{"compound": "columbite-type tin(IV) oxide", "system": "partner: Ag(001)", "method": "r2SCAN+rVV10", "interfacial adhesion work W_adh with Ag(001) at the r²SCAN+rVV10 level [J/m²]": 1.40, "Wad/W_coh with Ag(001) (r²SCAN+rVV10)": 0.55, "excess energy per unit area of the interface with silver (001) at the r²SCAN+rVV10 level [J/m²]": 1.60}